First-principles data

HfS<sub>2</sub> in R-3m, Al substituting for Hf (Al<sub>Hf</sub>) / DD-RSH-CAM / transition level (1+/1-) above E<sub>v</sub>: 0.46 eV / transition level (1+/1-) below E<sub>c</sub>: 1.56 eV
Cu6SiO8 in F-43m / GGA-PBEsol / average DOS within approximately ±0.4 eV of the Fermi level: 0.564 states/eV per atom / spin polarization near the Fermi level: 10.02 % / elastic tensor component C<sub>11</sub>: 29.83 GPa / elastic tensor component C<sub>12</sub>: 37.56 GPa / elastic tensor component C<sub>44</sub>: 9.14 GPa / highest spin moment of any atom: 0.456 μ_B
HgMg<sub>2</sub>Te<sub>3</sub> in Cc / r2SCAN+rVV10 and r2SCAN / maximum squared thickness-shear coupling factor: 1.0 % / maximum e<sub>31</sub>,f: 0.15 C m⁻² / largest piezoelectric energy harvesting (PEH) figure of merit: 0.2 GPa
AlIn<sub>2</sub>N<sub>3</sub> in Cmc2<sub>1</sub>, N-on-In antisite (N<sub>In</sub>) / r2SCAN with HSE06 band edges / no-phonon line energy for electron trapping by the defect in charge state +1: 1.10 eV / structural relaxation energy after a defect of charge +1 captures an electron: 1.61 eV / mean phonon energy of the q → q − 1 electron-capture transition with q = +1: 28 meV / lower-bound Huang-Rhys factor for capture of an electron by the defect with charge +1: 56.9 / classical electron capture barrier ΔE<sub>b</sub> (initial charge +1): 0.04 eV
FePd2Au in P4/mmm / r2SCAN meta-GGA / maximum local magnetic moment: 3.43 μ_B / J<sub>s</sub>: 0.75 T / absolute spin polarisation at the Fermi level: 40 % / energy gain of the FM state over the most stable alternative spin configuration: 13 meV per magnetic atom
Au<sub>2</sub>SrSb<sub>2</sub> in P4/nmm / r2SCAN+rVV10 / real permittivity ε′ at 633 nm: 5.5 / ε<sub>2</sub> at 633 nm: 16
Co<sub>2</sub>Zr<sub>9</sub>P<sub>4</sub> in P4/mbm / r2SCAN meta-GGA / mean atomic volume: 17.9 Å³/atom
Cu<sub>2</sub>PdMg<sub>3</sub> in P4/mmm / r2SCAN meta-GGA / average net Bader charge per Mg atom: 1.56 e / average net Bader charge per Pd atom: -1.73 e / average net Bader charge per Cu atom: -1.48 e
Mo<sub>2</sub>ZnMgN<sub>4</sub> in P-3m1 / GGA-PBEsol / elastic tensor component C<sub>13</sub>: 96.15 GPa / elastic tensor component C<sub>33</sub>: 593.7 GPa / elastic tensor component C<sub>44</sub>: 62.25 GPa / Hill-averaged Poisson ratio: 0.292 / v<sub>L</sub> (polycrystal): 7.759 km s⁻¹ / shear sound speed (polycrystalline): 4.205 km s⁻¹
MnPd9Sb2 in P4/mmm / r2SCAN meta-GGA / DOS at the Fermi level (SOC included): 0.23 per eV per atom
Zn<sub>2</sub>AcPN<sub>4</sub> in I-42m / r2SCAN meta-GGA / mean atomic volume: 12.5 Å³/atom
Rb2Np3O8(TeO3)2 in P-1 / r2SCAN meta-GGA / mean atomic volume: 17.9 Å³/atom
ScMgZn2 in Fm-3m / r2SCAN meta-GGA / ħω_ph at 50% of cumulative ρ(77 K): 12 meV
CrNiMg<sub>30</sub>O<sub>32</sub> in P4/mmm / r2SCAN+U / zz component of the Ni electric-field-gradient tensor in its principal axis system: 0.41 ×10²¹ V/m² / asymmetry parameter of the electric field gradient at Ni: 0.00 / unsigned quadrupole coupling constant (QCC) of Ni: 1.61 MHz / highest nuclear quadrupole resonance frequency of nickel: 0.806 MHz / zz component of the Cr electric-field-gradient tensor in its principal axis system: -10.5 ×10²¹ V/m² / asymmetry parameter of the electric field gradient at Cr: 0.00
CrCu<sub>3</sub>Rb<sub>2</sub>F<sub>12</sub> in C2/m / r2SCAN+U / depth of the opposite-spin VBM below the overall VBM: 0.17 eV / width of the fully spin-polarized energy window above the CBM: 1.55 eV
TiMnCu<sub>2</sub>S<sub>4</sub> in I-42m / r2SCAN and HSE06 (remark: signs depend on the cell's orientation) / e<sub>14</sub>: -0.02 C m⁻² / e<sub>36</sub>: -0.22 C m⁻²